First-principles data

Task: estimate the r2SCAN result for a neutral P-on-S antisite in a sheet of YZnPS (32-atom cell).
Answer: thickness excluding van der Waals radii 9.524 angstrom, mean radial displacement of the defect's first coordination shell (positive outward) 0.059 angstrom and maximum change in position of a host atom 0.060 angstrom

Q: What does r2SCAN give for a Va_Se⁰ center (site 2 of 2) in a sheet of Zr3S2Se4 (27 atoms/cell)?
A: The thickness excluding van der Waals radii is 3.354 angstrom, the mean radial displacement of the defect's first coordination shell (positive outward) is 0.325 angstrom and the maximum change in position of a host atom is 0.330 angstrom.

Task: estimate the PBEsol result for a neutral Se vacancy (site 8 of 8) in a sheet of Hf4ZrSe8Te2 (30-atom cell).
Answer: thickness excluding van der Waals radii 3.688 angstrom, mean radial displacement of the defect's first coordination shell (positive outward) 0.367 angstrom and maximum change in position of a host atom 0.428 angstrom